DFT results

According to r²SCAN shifted to the HSE06 gap, BaPtO3 (C2/m, monoclinic) has a refractive index along the b axis at 589 nm of 2.15, a n (λ = 589 nm, E nearly ⊥ bc) of 2.15 and a n at 589 nm along the indicatrix axis 4° from the crystallographic c axis of 2.45.

At the r²SCAN+rVV10 shifted to the HSE06 gap level, C6H2ClLi2N9 (P1) shows a refractive index at 589 nm normal to the bc plane of 1.58, a n at 589 nm along the indicatrix axis 25° from the crystallographic c axis of 2.19 and an index of refraction at 589 nm along a principal axis tilted 55° from b of 2.28.

According to r²SCAN+rVV10 shifted to the HSE06 gap, C7H10N6O8 (C2/c, monoclinic) has a n at 589 nm along the indicatrix axis 15° from the crystallographic c axis of 1.49, a refractive index along the b axis at 589 nm of 1.78 and a refractive index at 589 nm in a direction 32° from the a axis of 1.82.

According to r²SCAN+rVV10 shifted to the HSE06 gap, phosphammite ((NH4)2HPO4) has a n at 589 nm along the indicatrix axis 38° from the crystallographic c axis of 1.52, a refractive index at 589 nm in a direction 18° from the a axis of 1.53 and a refractive index along the b axis at 589 nm of 1.54. When it is measured, the refractive index is 1.53 (monoclinic, at 589 nm).

At the r²SCAN shifted to the HSE06 gap level, CaCuO2 (Cmmm, orthorhombic) shows a n (E ∥ a, λ = 589 nm) of 2.58, a refractive index along the b axis at 589 nm of 2.57 and a refractive index along the c axis at 589 nm of 1.94.

At the r²SCAN shifted to the HSE06 gap with spin–orbit coupling level, Rb3K2AuBi2 (R-3m, rhombohedral) shows a refractive index for 589 nm light polarised normal to the c axis of 3.01 and a refractive index along the c axis at 589 nm of 3.79.

At the r²SCAN shifted to the HSE06 gap level, CuGeO3 (P-1, triclinic) shows a n at 589 nm along the indicatrix axis 24° from the crystallographic c axis of 1.82, an index of refraction at 589 nm along a principal axis tilted 28° from b of 1.96 and a refractive index at 589 nm in a direction 51° from the a axis of 1.99.

According to r²SCAN shifted to the HSE06 gap with spin–orbit coupling, RbIrTe2 (R-3m) has a refractive index for 589 nm light polarised normal to the c axis of 4.52 and a refractive index along the c axis at 589 nm of 2.87.

According to r²SCAN+rVV10 shifted to the HSE06 gap, CaBrCl (P21/m) has a n (λ = 589 nm, E nearly ⊥ bc) of 1.71, a n at 589 nm along the indicatrix axis 3° from the crystallographic c axis of 1.75 and a refractive index along the b axis at 589 nm of 1.75.

At the r²SCAN shifted to the HSE06 gap level, CsRbZrF6 (P-31c, trigonal) shows a refractive index for 589 nm light polarised normal to the c axis of 1.42 and a refractive index along the c axis at 589 nm of 1.41.

At the r²SCAN+U shifted to the HSE06 gap level, Li4CoPoO6 (C2) shows a n at 589 nm along the indicatrix axis 31° from the crystallographic c axis of 2.08, a refractive index at 589 nm in a direction 11° from the a axis of 2.23 and a refractive index along the b axis at 589 nm of 2.27.